Compound & Space group & System & Method & Result \\
\hline
EuLaPo$_{2}$ & P4/mmm & - & r2SCAN & lowest Γ-point phonon frequency excluding acoustic modes (imaginary reported as negative) 38.89 cm^-1 \\
GeLiO$_{5}$Ta & P2$_{1}$/c & calculated at 300 K & r2SCAN & phonon frequency at 50% of cumulative κ$_{lat}$ (grain size 100 nm) 75 cm^-1; phonon frequency at 90% of cumulative κ$_{lat}$ (grain size 100 nm) 192 cm^-1 \\
ClF (chlorine monofluoride) & P2$_{1}$/c & at a pressure of 6 GPa & HSE06+D3 & theoretical band gap E$_{g}$ 3.7 eV \\
Hf$_{15}$O$_{32}$Si & P1 & - & r2SCAN & shortest Si–O bond length 1.66 Å; shortest Hf–O bond length 1.98 Å \\
NbRh2 & Cmcm & - & SevenNet-0 (machine-learned potential) & volume 15 Å3/atom \\
Hf4CrCN4 & I4mm & - & SevenNet-l3i5 (machine-learned potential) & C$_{44}$ 94.59 GPa; Poisson's ratio (Voigt–Reuss–Hill average) 0.306; polycrystalline longitudinal sound velocity 5.874 km/s; polycrystalline transverse sound velocity 3.107 km/s; Debye temperature (elastic) 456.8 K \\
La$_{3}$Pt$_{2}$RuSn$_{3}$ & P-62m & - & r2SCAN & K$_{0}$ 101 GPa \\
AsBe$_{2}$Ge$_{2}$P$_{3}$ & C2 & vacant phosphorus site (VP), 2b site (0, 0.78, 0.5) & DD-RSH-CAM & (+1/0) charge transition level above the VBM 0.68 eV; (+1/0) charge transition level below the CBM 0.84 eV; (0/−1) charge transition level above the VBM 1.05 eV; (0/−1) charge transition level below the CBM 0.47 eV \\
β-germanium disulphide & P2$_{1}$/c & chlorine on the sulfur site (ClS), 4e site (0.22, 0.04, 0.38) & r2SCAN+rVV10 with HSE06 band edges & full width at half maximum of the emission band at 300 K for hole capture at charge 0 0.57 eV \\
Li2Cu2HfS4 & C2/m & - & r2SCAN shifted to the HSE06 gap & theoretical excess of the optical onset over the energy gap 0.47 eV; direct optical absorption onset E$_{onset}$ at 10 μm⁻¹ 2.87 eV; direct absorption coefficient at 589 nm 3.1 per μm; theoretical maximum power conversion efficiency of a 0.5 μm thick solar cell from direct absorption 20.2 % \\
t-sodium tetrathiophosphate & - & - & PBE & ΔH$_{f}$ -0.9 eV atom⁻¹ \\
2H-copper indium oxide & - & chromium on the copper site (CrCu) & r2SCAN with HSE06 band edges & (+1/0) charge transition level above the VBM 1.20 eV; (+1/0) charge transition level below the CBM 0.48 eV \\